| Crystal | Symmetry | System | experimental value | Method | Remark | Result |
|---|---|---|---|---|---|---|
| ordered CuGa0.5Al0.5O2 | P-3m1, no. 164 | - | - | DFT-r2SCAN | - | length of lattice vector a 2.908 angstrom; c 11.40 angstrom; density ρ 5.724 g cm⁻³; mean nearest-neighbour distance 1.882 angstrom; min. O–1NN distance 1.859 angstrom; distance from O to its farthest first-shell neighbor 1.972 angstrom |
| Sr2AgSn | Fm-3m | - | - | DFT-r2SCAN | - | Im ε_inter at ħω = 3 eV 8.4; Im ε_inter at ħω = 5 eV 4.3 |
| Cs5H2F3 | C2/m, no. 12 | - | - | r²SCAN+rVV10 | - | mean net atomic charge of Cs from Bader analysis 0.84 e; mean net atomic charge of H from Bader analysis -0.77 e; mean net atomic charge of F from Bader analysis -0.88 e |
| ZrSiO4 | I41/amd | F on O's site next to a vacancy of O | - | DFT-HSE06 | - | pair binding energy for Fermi energy at the valence band edge (isolated defects minus complex) 0.32 eV; pair binding energy for Fermi energy at mid-gap (isolated defects minus complex) 0.32 eV; pair binding energy for neutral pair from neutral constituents (isolated defects minus complex) 0.69 eV |
| ordered Pt3Ga0.5Al0.5 | P4/mmm, no. 123 | - | - | DFT-r2SCAN | - | ratio of absorption cross-section to particle volume for a small sphere suspended in water at wavelengths of 400 to 700 nm 9.0 μm²/μm³; ratio of absorption cross-section to particle volume for a small sphere suspended in water at wavelengths of 700 to 1350 nm 3.3 μm²/μm³ |
| RhKRbF6 | P3m1, no. 156 | - | - | DFT-r2SCAN | - | electron density-of-states effective mass 12 m0; 300 K effective density of conduction-band states NC 9.9e+20 cm^-3; splitting between the lowest CB and the next like-spin CB 2.18 eV; mh* 15 m0; m*_DOS,h 18 m0; effective DOS Nv (T = 300 K) 1.9e+21 cm^-3 |
| ZnNi2Cr | P4/mmm, no. 123 | - | - | DFT-r2SCAN | - | magnitude of the Ni quadrupole coupling constant 3.65 MHz; maximum nickel nuclear quadrupole resonance (NQR) frequency 1.83 MHz; main component Vzz of the EFG tensor at Zn -1.08 ×10²¹ V/m²; Zn quadrupolar asymmetry parameter ηQ 0.00; magnitude of the Zn quadrupole coupling constant 3.19 MHz; maximum zinc nuclear quadrupole resonance (NQR) frequency 0.957 MHz |
| CsB9H14 | P-1 | - | - | DFT-HSE06 | - | theoretical Eg^dir 4.74 eV; theoretical Eg^SOC 4.72 eV |
| GaZn2La | Amm2, no. 38 | - | - | DFT-r2SCAN | - | bare Drude plasma energy 2.60 eV; lowest principal unscreened plasma frequency 2.44 eV; position of the lowest plasmon resonance 12.88 eV; localized surface plasmon resonance quality factor −ε1/ε2 at 633 nm 0.00; solar absorptance of an opaque sample 38 %; luminous transmittance of a 10 nm thick film 15 % |
| RhCoZrHf | F-43m, no. 216 | - | - | DFT-r2SCAN | - | plasma frequency 4.25 eV; root-mean-square Fermi velocity 4.21 ×10⁵ m/s; ρ0λ product 12.3 ×10⁻¹⁶ Ω m²; transport spin polarisation 45 % |
| monoclinic double perovskite HoSr2SbO6 | - | - | HoSr2SbO6 (tetragonal): density 6.69 g/cm³ | DFT-r2SCAN | - | shear elastic modulus 80.7 GPa; elastic modulus (E) 205 GPa; transverse contraction ratio 0.27; density ρ 6.64 g cm⁻³; bulk modulus of elasticity 149 GPa; universal anisotropy 0.12 |
| NiScNO | Pmmm, no. 47 | - | - | r²SCAN-L | - | highest spin magnetic moment among all atomic sites 1.372 μ_B |
| monolayer GaSe on an Ag(110) electrode | - | - | - | r²SCAN+rVV10 | - | Wad (unrelaxed) 0.535 J/m2; vertical distance between the monolayer and the surface 2.596 angstrom; work function Φ of the contact 4.143 eV; change in E_vac after adding the 2D layer -0.262 eV |
| Ni3Ge2 | R-3m | - | - | DFT-r2SCAN | - | Ni 3d contribution to N(EF) in states per eV per Ni atom 0.71; Ge 4s contribution to N(EF) in states per eV per Ge atom 0.047; Ge 4p contribution to N(EF) in states per eV per Ge atom 0.35 |
| Mo8Zr3Sc | R3m, no. 160 | - | - | DFT-r2SCAN | - | bare Drude plasma energy 4.81 eV; lowest principal unscreened plasma frequency 4.51 eV; position of the lowest plasmon resonance 10.38 eV; localized surface plasmon resonance quality factor −ε1/ε2 at 633 nm 0.05; solar absorptance of an opaque sample 35 %; luminous transmittance of a 10 nm thick film 11 % |
| Ba2ZnNpO6 | Fm-3m | - | - | r²SCAN+U | - | E_hull 0.0 meV per atom; density ρ 7.65 g cm⁻³ |
| Pd7Sb | Fm-3m, no. 225 | - | - | r²SCAN+SOC | - | near-Fermi-level density of states (DOS, window half-width ≈ 0.2 eV) 1.100 states/eV per atom |
| ZnAgLi2F8 | Cmmm, no. 65 | - | - | DFT-HSE06 | - | theoretical band-gap energy 0.56 eV |
| ordered CuAlTe0.5S1.5 | C2, no. 5 | V_S, Wyckoff 4c, x = 0.25, y = 0.28, z = 0.74, in the chemical potential limit that most favors the defect | - | r²SCAN with HSE06 band edges | further charges may be stable | formation energy (EF = Eg/2) 2.03 eV |
| Sc2CuSe4 | Fd-3m, no. 227 | - | - | r²SCAN+rVV10 | - | density ρ 4.90 g cm⁻³; energy above the convex hull of competing phases 51 meV per atom; E_coh 4.74 eV atom⁻¹; N(EF) 0.38 per eV per atom |
| α-Al2O3 | R-3c, no. 167 | Ca_Al-Zn_Al | - | DFT-HSE06 | - | pair binding energy for (Ca_Al–Zn_Al)^0 formed from Ca_Al^0 + Zn_Al^0 (isolated defects minus complex) 0.77 eV; pair binding energy for (Ca_Al–Zn_Al)^-1 formed from Ca_Al^-1 + Zn_Al^0 (isolated defects minus complex) 0.45 eV; pair binding energy for (Ca_Al–Zn_Al)^-2 formed from Ca_Al^-1 + Zn_Al^-1 (isolated defects minus complex) -0.44 eV |
| anatase TiO2 | I41/amd, no. 141 | La_Ti, under the most favorable growth conditions for the defect | - | r²SCAN with HSE06 band edges | - | formation energy (EF = Eg/2) 3.97 eV |
| Sc8As3PS3 | R-3m, no. 166 | - | - | DFT-r2SCAN | - | main component Vzz of the EFG tensor at As 1.59 ×10²¹ V/m²; As quadrupolar asymmetry parameter ηQ 0.72; magnitude of the As quadrupole coupling constant 12.0 MHz; maximum arsenic nuclear quadrupole resonance (NQR) frequency 6.48 MHz; main component Vzz of the EFG tensor at P -0.24 ×10²¹ V/m²; P quadrupolar asymmetry parameter ηQ 0.00 |
| Ac3GeSe2 | Immm, no. 71 | - | - | r²SCAN+rVV10 | - | mean net atomic charge of Ac from Bader analysis 1.73 e; mean net atomic charge of Ge from Bader analysis -2.13 e; mean net atomic charge of Se from Bader analysis -1.53 e |
| Fe2AsPSe2 | P21, no. 4 | - | - | LDA+U | doubtful: it includes the strain energy of another functional's geometry | mixing energy relative to FePSe and FeAsSe in the P21/c structure 11.05 meV per atom |
| Ni2LiSi | Fm-3m, no. 225 | - | - | DFT-r2SCAN | - | bulk modulus B0 166 GPa |
| OsMg2EuH8 | P-3m1, no. 164 | - | - | r²SCAN+U | - | mean-field ordering temperature 3.5 K; Curie-Weiss temperature θCW 3.5 K; magnon bandwidth W 0.46 meV; exchange stiffness A 0.02 pJ/m |
| Cs4AuSe | I41/amd | - | - | DFT-r2SCAN | - | hyperbolic spectral bandwidth Δ(ħω) 0.00 eV; mean imaginary dielectric constant ε₂ due to interband transitions at wavelengths of 800 to 2500 nm 2.9 |
| AlGaO3 | Pna21, no. 33 | absolute temperature 300 K | - | DFT-r2SCAN | - | a-axis lattice thermal conductivity of a single 100 nm grain 3.8 W m-1 K-1; lattice thermal conductivity along the b axis within a single 100 nm grain 3.0 W m-1 K-1; phonon thermal conductivity in the c direction inside one 100 nm grain 3.2 W m-1 K-1 |
| AsSeS | C2/m | - | - | r²SCAN+rVV10 | - | area-normalized exfoliation energy 26.4 meV Å⁻²; exfoliation energy per atom 113 meV per atom; ionisation energy I of the free-standing layer 4.88 eV; χ (monolayer) 3.68 eV |
| RbIBr3 | Pmmn, no. 59 | - | - | r²SCAN+rVV10 | - | occupation n_4p per Rb atom 6.0; occupied Rb 4p band center relative to the Fermi level -10.62 eV; occupation n_5p per I atom 4.5; occupied I 5p band center relative to the Fermi level -3.58 eV; occupation n_4p per Br atom 5.4; occupied Br 4p band center relative to the Fermi level -2.41 eV |
| AgIn5Se4S4 | P-42m | - | - | r²SCAN+rVV10 | - | formation enthalpy -0.64 eV atom⁻¹ |